Calculated properties

At the PBEsol+DMFT level, AlCuRu₂ (Pmmm) (cell parameters taken from Pt₂CuAl) shows a largest lasting moment of a d shell in the paramagnet of 0.367 μB, a largest instantaneous moment of a d shell of 1.559 μB and a mass enhancement of the quasiparticles of 1.385.
According to PBEsol+DMFT, a free-standing 2D crystal of brucite-type CoH₂O₂ (layer count 3) has a largest lasting moment of a d shell in the paramagnet of 2.875 μB and a largest instantaneous moment of a d shell of 2.896 μB.
According to PBEsol+DMFT, GePtTi (P2₁/m) has a largest lasting moment of a d shell in the paramagnet of 0.272 μB, a largest instantaneous moment of a d shell of 1.646 μB and a mass enhancement of the quasiparticles of 1.232.
According to PBEsol+DMFT, Fe3Sn2 (R-3m) (+1.5% biaxial strain in the (0001) plane) has a largest lasting moment of a d shell in the paramagnet of 1.514 μB, a largest instantaneous moment of a d shell of 2.189 μB and a mass enhancement of the quasiparticles of 3.681.
At the PBEsol+DMFT level, cobalt aluminide (P2₁3) shows a largest lasting moment of a d shell in the paramagnet of 0.224 μB and a largest instantaneous moment of a d shell of 1.350 μB.
According to PBEsol+DMFT, Sc2CoGaGe (C2/m) (on the lattice of Sc2CoSiGe) has a largest lasting moment of a d shell in the paramagnet of 0.149 μB, a largest instantaneous moment of a d shell of 1.421 μB and a mass enhancement of the quasiparticles of 1.140.
According to PBEsol+DMFT, AlMg₂Ti (P4/mmm) has a largest lasting moment of a d shell in the paramagnet of 0.465 μB, a largest instantaneous moment of a d shell of 1.817 μB and a mass enhancement of the quasiparticles of 1.406.
At the PBEsol+DMFT level, Ir₃V (I4/mmm) shows a largest lasting moment of a d shell in the paramagnet of 0.201 μB, a largest instantaneous moment of a d shell of 1.823 μB and a mass enhancement of the quasiparticles of 1.121.
At the PBEsol+DMFT level, the (101̄1) Mn₂Te₃ surface (P6₃/mcm) (film 8.1 angstroms in thickness) shows a largest lasting moment of a d shell in the paramagnet of 3.646 μB and a largest instantaneous moment of a d shell of 3.779 μB.
At the PBEsol+DMFT level, Ta2VO6 (P42/mnm) (+2% biaxial strain in the (100) plane) (remark: not the ground state) shows a largest lasting moment of a d shell in the paramagnet of 2.915 μB and a largest instantaneous moment of a d shell of 3.010 μB.
At the PBEsol+DMFT level, CoCr₆Rh (P4̄m2) (2/2 SL) shows a largest lasting moment of a d shell in the paramagnet of 0.654 μB, a largest instantaneous moment of a d shell of 2.147 μB and a mass enhancement of the quasiparticles of 1.551.
According to PBEsol+DMFT, hexagonal molybdenum ditelluride (+6.75% [11̄00]/[0001] shear strain) has a largest lasting moment of a d shell in the paramagnet of 0.033 μB and a largest instantaneous moment of a d shell of 1.786 μB.
According to PBEsol+DMFT, V3WCN2 (Imm2) has a largest lasting moment of a d shell in the paramagnet of 0.267 μB, a largest instantaneous moment of a d shell of 1.789 μB and a mass enhancement of the quasiparticles of 1.309.
At the PBEsol+DMFT level, CCrNW (P3m1) shows a largest lasting moment of a d shell in the paramagnet of 0.312 μB, a largest instantaneous moment of a d shell of 1.938 μB and a mass enhancement of the quasiparticles of 1.278.
At the PBEsol+DMFT level, molybdenum iron boride (P4/mbm) (+0.8% (110) biaxial strain) shows a largest lasting moment of a d shell in the paramagnet of 1.628 μB and a largest instantaneous moment of a d shell of 2.216 μB.
At the PBEsol+DMFT level, F₆MnSr₂ (Cmce) (cell parameters taken from Sr₂CuF₆) shows a largest lasting moment of a d shell in the paramagnet of 4.917 μB and a largest instantaneous moment of a d shell of 4.925 μB.
According to PBEsol+DMFT, Ru5Ni2Si4 (P3m1) has a largest lasting moment of a d shell in the paramagnet of 0.367 μB, a largest instantaneous moment of a d shell of 1.604 μB and a mass enhancement of the quasiparticles of 1.323.
At the PBEsol+DMFT level, B₂Co₂Fe (P4/mbm) shows a largest lasting moment of a d shell in the paramagnet of 1.078 μB, a largest instantaneous moment of a d shell of 1.990 μB and a mass enhancement of the quasiparticles of 1.994.
According to PBEsol+DMFT, ordered Ti₀.₅Hf₀.₅N (R3̄m) has a largest lasting moment of a d shell in the paramagnet of 0.125 μB, a largest instantaneous moment of a d shell of 1.452 μB and a mass enhancement of the quasiparticles of 1.172.
At the PBEsol+DMFT level, a neutral Ni vacancy in LiNi2P2 (I4/mmm) (25-atom cell) shows a largest lasting moment of a d shell in the paramagnet of 0.074 μB and a largest instantaneous moment of a d shell of 0.998 μB.
At the PBEsol+DMFT level, O₈Ti₃V (Immm) shows a largest lasting moment of a d shell in the paramagnet of 0.971 μB and a largest instantaneous moment of a d shell of 1.542 μB.
At the PBEsol+DMFT level, F₆KMnRb₂ (I4/m) shows a largest lasting moment of a d shell in the paramagnet of 3.914 μB and a largest instantaneous moment of a d shell of 3.963 μB.
According to PBEsol+DMFT, Ni₃PSr₄ (Pmm2) has a largest lasting moment of a d shell in the paramagnet of 0.114 μB, a largest instantaneous moment of a d shell of 0.915 μB and a mass enhancement of the quasiparticles of 1.301.
According to PBEsol+DMFT, CoMoP₂ (P6₃/mmc) has a largest lasting moment of a d shell in the paramagnet of 0.077 μB and a largest instantaneous moment of a d shell of 1.726 μB.
According to PBEsol+DMFT, HfK₂O₆Ru (Fm3̄m) has a largest lasting moment of a d shell in the paramagnet of 1.125 μB, a largest instantaneous moment of a d shell of 1.984 μB and a mass enhancement of the quasiparticles of 1.946.
According to PBEsol+DMFT, niobium disulphide (Fmm2) has a largest lasting moment of a d shell in the paramagnet of 0.239 μB, a largest instantaneous moment of a d shell of 1.691 μB and a mass enhancement of the quasiparticles of 1.166.
At the PBEsol+DMFT level, Os₄Rh₅ (I4/mmm) shows a largest lasting moment of a d shell in the paramagnet of 0.080 μB, a largest instantaneous moment of a d shell of 1.287 μB and a mass enhancement of the quasiparticles of 1.093.
At the PBEsol+DMFT level, F₆PdSr (Fm3̄m) shows a largest lasting moment of a d shell in the paramagnet of 0.146 μB and a largest instantaneous moment of a d shell of 0.999 μB.
At the PBEsol+DMFT level, A15 AlMo₃ (Pm3̄n) shows a largest lasting moment of a d shell in the paramagnet of 0.039 μB and a largest instantaneous moment of a d shell of 1.754 μB.
At the PBEsol+DMFT level, CrP2Se6 (R3) (-1.5% biaxial strain in the (0001) plane) shows a largest lasting moment of a d shell in the paramagnet of 3.005 μB and a largest instantaneous moment of a d shell of 3.288 μB.
At the PBEsol+DMFT level, ScCo2Ga (Cmcm) shows a largest lasting moment of a d shell in the paramagnet of 0.352 μB, a largest instantaneous moment of a d shell of 1.454 μB and a mass enhancement of the quasiparticles of 1.658.
According to PBEsol+DMFT, CoMnPtSn (F4̄3m) has a largest lasting moment of a d shell in the paramagnet of 3.813 μB and a largest instantaneous moment of a d shell of 3.916 μB.